crystal  symmetry  method  cell volume [Å³]  number of formula units Z
AgRuTaO₅  P2₁/c  r2SCAN meta-GGA  374.7  4